First-principles data

TbPSe4 [No. 2]; r2SCAN+rVV10 shifted to the HSE06 gap; RI at 589 nm (18° from the c axis): 2.64; refractive index at 589 nm in a direction 13° from the b axis: 2.77; index of refraction at 589 nm approximately perpendicular to the bc-plane: 2.89
MnTh2N3 [Immm]; GGA-PBEsol; plasma frequency per spin channel: 1.3 eV; N(EF) per spin: 0.10 per eV per atom; λe-ph (spin-up and spin-down carriers, each): 0.16; transport electron-phonon coupling constant for each spin channel: 0.16
Sc3Si5 on Si(001), with segregated Bi; r2SCAN with HSE06 band edges (remark: this method failed its lab check); Schottky barrier to the conduction band: 0.08 eV; Schottky barrier to the valence band: 1.04 eV
Pt3Pd3S11Cl [No. 1], long dopant–dopant distance; r2SCAN meta-GGA (remark: doubtful: it includes the strain energy of another functional's geometry); pair association energy (negative favors association): 0.059 eV
ErNiGa [Pnma]; r2SCAN meta-GGA; average Er Bader charge: 1.52 e; average Ni Bader charge: -0.99 e; average Ga Bader charge: -0.53 e
CuAlTeSe [No. 9], point defect N_{Te}, in the growth regime where the defect forms most readily; r2SCAN with HSE06 band edges; defect formation energy ΔHD,q (q = 0, EF = EV): 3.17 eV; defect formation energy ΔHD,q (q = -1, EF = EV): 3.24 eV
Cu2HgGeSe3Te [No. 8]; GGA-PBEsol; volume: 24.0 Å³ per atom
ordered Cs0.5Rb0.5HgF4 [No. 82]; r2SCAN shifted to the HSE06 gap; computed absorption edge offset above Eg: 0.16 eV; photon energy hν at the 10 per micron onset of direct absorption: 2.30 eV; direct absorption coefficient at 589 nm: 0.00 per μm; ideal solar conversion efficiency of a 0.5 micron thick PV cell without phonon-assisted absorption: 7.4 %
ScAu on AlGaN2(000-1); r2SCAN meta-GGA; interface energy E_int: 0.35 J m-2
Pt9ZnAl2 [P4/mmm]; r2SCAN meta-GGA; volume-normalized absorption cross section of a small nanosphere in water (400–700 nm): 11 μm²/μm³; volume-normalized absorption cross section of a small nanosphere in water (700–1350 nm): 5.0 μm²/μm³
ordered Rb2AgAsSe0.5S3.5 [No. 1], dopants on nearby sites; GGA-PBEsol; pair association energy (negative favors association): -0.033 eV
Ti2PtS4Se2 [No. 8]; DFT-LDA (remark: doubtful: the gap is so narrow that the bands may be inverted); me*: 1.22 m0
I4/mmm MoSi2(110) on top of R-3m NaYS2(10-14), fit 2; r2SCAN+rVV10; minimum interfacial distance: 2.60 Å; interfacial dipole energy: 0.552 eV
Hf2Ta2C3N [No. 47]; GGA-PBEsol; softest optical mode frequency at q = 0 (negative if unstable): 111.2 cm⁻¹
Sc-Ni-Ag compound Sc2NiAg [No. 123]; r2SCAN meta-GGA; electron-phonon coupling strength: 0.50; relative contribution of the three lowest phonon branches to λ: 52 %; critical temperature for superconductivity: 0.79 K; superconducting Tc from anisotropic theory: 0.99 K; McMillan Tc: 0.93 K; critical temperature Tc estimated with the Allen–Dynes equation: 0.95 K
Ga2Al2NSb3 [No. 8]; HSE12s; DOS near EF (about ±0.2 eV): 0.103 states/eV per atom
Mn-Fe-Ni compound Mn2FeNi9 [No. 123]; r2SCAN meta-GGA; saturation magnetisation μ_0M_s: 1.44 T; degree of spin polarisation at the Fermi energy: -26 %
SrPbGeSe4 [Ama2], +1.2% shear strain between [100] and [010]; r2SCAN meta-GGA; computed lowest direct bandgap: 1.984 eV
rubidium thallium bromide (RbTl2Br4) [No. 10]; r2SCAN+rVV10; formation energy from the elements: -1.05 eV atom⁻¹
Y-Rh compound Y3Rh4 [No. 148]; r2SCAN meta-GGA; ρλ along the worst axis: 23.0 ×10⁻¹⁶ Ω m²
CuPd(110) on MoO2(100) (tugarinovite structure); r2SCAN+rVV10; interfacial work of separation: 1.67 J m-2; Wad (capped at 2γ_metal): 1.67 J m-2; contact angle (CA): 98 °; equilibrium interface separation deq: 1.85 Å
SiSe2 (silicon(IV) selenide) [No. 14]; r2SCAN and r2SCAN+rVV10; static dielectric constant: 6.6
ScFe6Al6 [Immm]; r2SCAN meta-GGA; modulus of elasticity in shear: 89 GPa; Young's modulus E: 217 GPa
titanium tantalum selenide (Ti2TaSe6) [No. 162]; r2SCAN+rVV10; average Ti Bader charge: 1.67 e; average Ta Bader charge: 1.86 e; average Se Bader charge: -0.87 e